Simulation summary

optB88-vdW predicts that YRhAuAg [Pmmm] has a volume of the conventional unit cell (Z = 1) of 74.27 Å³.

LDA predicts that Hf3SnO8 [P-43m] has a unit cell volume (12 atoms) of 127.6 Å³.

r2SCAN+rVV10 predicts that Cs2HgPdBr6 [I4/mmm] has a unit cell volume of 664.4 Å³ and a number of formula units Z of 2.

r2SCAN gives Mo2RhPt [Cmmm, orthorhombic] a unit-cell volume (Z = 2) of 118.9 Å³ and a volume per atom of 14.86 Å³.